{"formula": "Ra4PbF10", "sg": "R-3m", "xc": "r²SCAN shifted to the HSE06 gap with spin–orbit coupling", "static refractive index n(0)": 1.59, "optical dielectric constant": 2.54, "refractive index at 589 nm": 1.61, "zero-frequency electronic birefringence Δn(0)": 0.002, "double refraction for 589 nm light": 0.003, "Abbe's number": 55}
{"formula": "NaO12Ra4Sb3", "sg": "Im-3m", "xc": "r²SCAN shifted to the HSE06 gap", "static refractive index n(0)": 1.98, "optical dielectric constant": 3.91, "refractive index at 589 nm": 2.02, "Abbe's number": 30, "threshold energy for direct absorption of 1 per micrometer [eV]": 3.64, "theoretical E_onset − Eg [eV]": 0.33}
{"formula": "TaCl4 (tantalum tetrachloride)", "sg": "C2/m", "xc": "r²SCAN+rVV10 shifted to the HSE06 gap", "static refractive index n(0)": 2.15, "optical dielectric constant": 4.64, "refractive index at 589 nm": 2.28, "zero-frequency electronic birefringence Δn(0)": 0.326, "double refraction for 589 nm light": 0.445, "threshold energy for direct absorption of 1 per micrometer [eV]": 2.87}
{"formula": "Br8Ce2KNa", "sg": "P2/m", "xc": "r²SCAN+U shifted to the HSE06 gap", "static refractive index n(0)": 1.65, "optical dielectric constant": 2.73, "refractive index at 589 nm": 1.67, "zero-frequency electronic birefringence Δn(0)": 0.067, "double refraction for 589 nm light": 0.073, "Abbe's number": 45}
{"formula": "C12H11Cl3N3Ru", "sg": "P-1", "xc": "r²SCAN+rVV10 shifted to the HSE06 gap", "static refractive index n(0)": 1.90, "optical dielectric constant": 3.61, "refractive index at 589 nm": 1.98, "zero-frequency electronic birefringence Δn(0)": 0.295, "double refraction for 589 nm light": 0.265, "threshold energy for direct absorption of 1 per micrometer [eV]": 2.05}
{"formula": "LiCoCrO4", "sg": "C2/c", "xc": "r²SCAN+U shifted to the HSE06 gap", "static refractive index n(0)": 2.50, "optical dielectric constant": 6.25, "refractive index at 589 nm": 3.20, "zero-frequency electronic birefringence Δn(0)": 0.221, "double refraction for 589 nm light": 0.529, "threshold energy for direct absorption of 1 per micrometer [eV]": 2.05}
{"formula": "MgHPO3·6H2O", "sg": "R3", "xc": "r²SCAN+rVV10 shifted to the HSE06 gap", "static refractive index n(0)": 1.49, "optical dielectric constant": 2.22, "refractive index at 589 nm": 1.50, "zero-frequency electronic birefringence Δn(0)": 0.011, "double refraction for 589 nm light": 0.011, "Abbe's number": 81}
{"formula": "F6GeMnTl2", "sg": "Fm-3m", "xc": "r²SCAN+U shifted to the HSE06 gap", "static refractive index n(0)": 1.86, "optical dielectric constant": 3.48, "refractive index at 589 nm": 1.91, "Abbe's number": 23, "threshold energy for direct absorption of 1 per micrometer [eV]": 3.61, "theoretical E_onset − Eg [eV]": 0.17}
{"formula": "Mg3MnO4", "sg": "Pm-3m", "xc": "r²SCAN+U shifted to the HSE06 gap", "static refractive index n(0)": 1.81, "optical dielectric constant": 3.27, "refractive index at 589 nm": 1.84, "Abbe's number": 42, "threshold energy for direct absorption of 1 per micrometer [eV]": 4.42, "theoretical E_onset − Eg [eV]": 0.86}
{"formula": "C16H14N4NiO6S4", "sg": "P-1", "xc": "r²SCAN+rVV10 shifted to the HSE06 gap", "static refractive index n(0)": 1.97, "optical dielectric constant": 3.88, "refractive index at 589 nm": 2.10, "zero-frequency electronic birefringence Δn(0)": 0.696, "double refraction for 589 nm light": 0.880, "Abbe's number": 6.1}
{"formula": "pyrochlore Hf2O7Pm2", "xc": "r²SCAN shifted to the HSE06 gap", "remark": "4f levels left out", "static refractive index n(0)": 2.00, "optical dielectric constant": 4.00, "refractive index at 589 nm": 2.03, "Abbe's number": 45, "threshold energy for direct absorption of 1 per micrometer [eV]": 6.19, "theoretical E_onset − Eg [eV]": 0.82}
{"formula": "Na2Ba2BiSb", "sg": "P-6m2", "xc": "r²SCAN+rVV10 shifted to the HSE06 gap", "static refractive index n(0)": 3.05, "optical dielectric constant": 9.30, "refractive index at 589 nm": 3.68, "zero-frequency electronic birefringence Δn(0)": 0.061, "double refraction for 589 nm light": 0.245, "threshold energy for direct absorption of 1 per micrometer [eV]": 1.21}
{"formula": "BaHfSSe2", "sg": "P4/mmm", "xc": "r²SCAN+rVV10 shifted to the HSE06 gap", "static refractive index n(0)": 2.94, "optical dielectric constant": 8.63, "refractive index at 589 nm": 3.58, "zero-frequency electronic birefringence Δn(0)": 0.005, "double refraction for 589 nm light": 0.066, "threshold energy for direct absorption of 1 per micrometer [eV]": 1.53}
{"formula": "Ba2CuO6Te", "sg": "I4/mmm", "xc": "r²SCAN shifted to the HSE06 gap", "static refractive index n(0)": 2.09, "optical dielectric constant": 4.37, "refractive index at 589 nm": 2.19, "zero-frequency electronic birefringence Δn(0)": 0.134, "double refraction for 589 nm light": 0.181, "Abbe's number": 12}
{"formula": "NiO4Sb", "sg": "Imma", "xc": "r²SCAN+U shifted to the HSE06 gap", "static refractive index n(0)": 2.11, "optical dielectric constant": 4.47, "refractive index at 589 nm": 2.27, "zero-frequency electronic birefringence Δn(0)": 0.229, "double refraction for 589 nm light": 0.265, "threshold energy for direct absorption of 1 per micrometer [eV]": 2.66}
{"formula": "Br6CsLaSr", "sg": "P-31c", "xc": "r²SCAN+rVV10 shifted to the HSE06 gap", "static refractive index n(0)": 1.66, "optical dielectric constant": 2.76, "refractive index at 589 nm": 1.69, "zero-frequency electronic birefringence Δn(0)": 0.008, "double refraction for 589 nm light": 0.009, "Abbe's number": 37}
{"formula": "CaO6Pb2Te", "sg": "P2_1/c", "xc": "r²SCAN shifted to the HSE06 gap", "static refractive index n(0)": 2.15, "optical dielectric constant": 4.64, "refractive index at 589 nm": 2.22, "zero-frequency electronic birefringence Δn(0)": 0.042, "double refraction for 589 nm light": 0.049, "Abbe's number": 24}
{"formula": "Fr2GaLi3O4", "sg": "Ibam", "xc": "r²SCAN shifted to the HSE06 gap", "static refractive index n(0)": 1.83, "optical dielectric constant": 3.34, "refractive index at 589 nm": 1.86, "zero-frequency electronic birefringence Δn(0)": 0.010, "double refraction for 589 nm light": 0.016, "Abbe's number": 38}
{"formula": "LiCoPO4", "sg": "Pnma", "xc": "r²SCAN+U shifted to the HSE06 gap", "static refractive index n(0)": 1.70, "optical dielectric constant": 2.89, "refractive index at 589 nm": 1.72, "zero-frequency electronic birefringence Δn(0)": 0.008, "double refraction for 589 nm light": 0.007, "Abbe's number": 60}
{"formula": "Ba4O12ReScW", "sg": "R3m", "xc": "r²SCAN shifted to the HSE06 gap", "static refractive index n(0)": 2.19, "optical dielectric constant": 4.79, "refractive index at 589 nm": 2.28, "zero-frequency electronic birefringence Δn(0)": 0.050, "double refraction for 589 nm light": 0.049, "Abbe's number": 18}
{"formula": "Cl4GaH4P", "sg": "I4_1/a", "xc": "r²SCAN+rVV10 shifted to the HSE06 gap", "static refractive index n(0)": 1.67, "optical dielectric constant": 2.78, "refractive index at 589 nm": 1.69, "zero-frequency electronic birefringence Δn(0)": 0.020, "double refraction for 589 nm light": 0.021, "Abbe's number": 42}
{"formula": "Al2AsP", "sg": "P-4m2", "xc": "r²SCAN shifted to the HSE06 gap", "static refractive index n(0)": 2.76, "optical dielectric constant": 7.63, "refractive index at 589 nm": 2.97, "zero-frequency electronic birefringence Δn(0)": 0.005, "double refraction for 589 nm light": 0.007, "threshold energy for direct absorption of 1 per micrometer [eV]": 3.59}
{"formula": "CaLi3N3Re", "sg": "R-3", "xc": "r²SCAN shifted to the HSE06 gap", "static refractive index n(0)": 2.68, "optical dielectric constant": 7.16, "refractive index at 589 nm": 3.24, "zero-frequency electronic birefringence Δn(0)": 0.131, "double refraction for 589 nm light": 0.507, "threshold energy for direct absorption of 1 per micrometer [eV]": 1.95}
{"formula": "C4H11NO2S", "sg": "Pmn2_1", "xc": "r²SCAN+rVV10 shifted to the HSE06 gap", "static refractive index n(0)": 1.59, "optical dielectric constant": 2.54, "refractive index at 589 nm": 1.61, "zero-frequency electronic birefringence Δn(0)": 0.021, "double refraction for 589 nm light": 0.021, "Abbe's number": 69}
{"formula": "BiSI", "sg": "P21/m", "xc": "r²SCAN shifted to the HSE06 gap with spin–orbit coupling", "static refractive index n(0)": 3.00, "optical dielectric constant": 9.01, "refractive index at 589 nm": 3.55, "zero-frequency electronic birefringence Δn(0)": 0.382, "double refraction for 589 nm light": 0.659, "threshold energy for direct absorption of 1 per micrometer [eV]": 1.56}
{"formula": "F7NaTl2", "sg": "R-3m", "xc": "r²SCAN shifted to the HSE06 gap", "static refractive index n(0)": 1.64, "optical dielectric constant": 2.70, "refractive index at 589 nm": 1.67, "zero-frequency electronic birefringence Δn(0)": 0.065, "double refraction for 589 nm light": 0.068, "Abbe's number": 29}
{"formula": "Ca3In2N4", "sg": "C2/c", "xc": "r²SCAN shifted to the HSE06 gap", "static refractive index n(0)": 2.46, "optical dielectric constant": 6.05, "refractive index at 589 nm": 2.75, "zero-frequency electronic birefringence Δn(0)": 0.096, "double refraction for 589 nm light": 0.134, "threshold energy for direct absorption of 1 per micrometer [eV]": 1.97}
{"formula": "NaHBrCl", "sg": "Cm", "xc": "r²SCAN+rVV10 shifted to the HSE06 gap", "static refractive index n(0)": 1.67, "optical dielectric constant": 2.80, "refractive index at 589 nm": 1.70, "zero-frequency electronic birefringence Δn(0)": 0.289, "double refraction for 589 nm light": 0.314, "Abbe's number": 36}
{"formula": "RbTl(CO3)2", "sg": "C2/c", "xc": "r²SCAN shifted to the HSE06 gap", "static refractive index n(0)": 1.76, "optical dielectric constant": 3.10, "refractive index at 589 nm": 1.80, "zero-frequency electronic birefringence Δn(0)": 0.149, "double refraction for 589 nm light": 0.163, "Abbe's number": 22}
{"formula": "C5H9Br4FeN2", "sg": "P2_1", "xc": "r²SCAN+rVV10 shifted to the HSE06 gap", "static refractive index n(0)": 1.79, "optical dielectric constant": 3.21, "refractive index at 589 nm": 1.86, "zero-frequency electronic birefringence Δn(0)": 0.034, "double refraction for 589 nm light": 0.034, "Abbe's number": 12}
{"formula": "F5H3NP", "sg": "P2_1/c", "xc": "r²SCAN+rVV10 shifted to the HSE06 gap", "static refractive index n(0)": 1.43, "optical dielectric constant": 2.05, "refractive index at 589 nm": 1.44, "zero-frequency electronic birefringence Δn(0)": 0.005, "double refraction for 589 nm light": 0.005, "Abbe's number": 130}
{"formula": "C26H22Cl2IrN6", "sg": "P-1", "xc": "r²SCAN+rVV10 shifted to the HSE06 gap", "static refractive index n(0)": 2.13, "optical dielectric constant": 4.52, "refractive index at 589 nm": 1.90, "zero-frequency electronic birefringence Δn(0)": 0.738, "double refraction for 589 nm light": 1.267, "threshold energy for direct absorption of 1 per micrometer [eV]": 1.24}